Calculated properties

Crystal & Symmetry & Method & Net moment [μB/atom] \\
\hline
rhombohedral LiCu$_{9}$Zn$_{7}$Al$_{2}$ & R3m, rhombohedral & PBEsol & 0.00 \\